First-principles data

At the r²SCAN level, RbBa2Al5Si3O16 in P1 shows a net moment of 0.00 μB per atom.